- tetradymite-type Bi2Te2Se (R-3m): vdW-DF-cx theoretical energy gap of a single layer in vacuum 0.87 eV
- β-aluminium telluride (#14): r2SCAN+rVV10 theoretical energy gap of a single layer in vacuum 2.18 eV